When Cu3Si (space group Imm2) is calculated with r2SCAN meta-GGA, the plasma energy (a) is 7.6 eV, the plasma energy (b) is 7.2 eV and the plasma energy (c) is 7.1 eV. When tetragonal ordered Zr₀.₂₅Ti₀.₇₅Au (space group P4mm) is calculated with r2SCAN meta-GGA, the volume is 17.6 Å³/atom.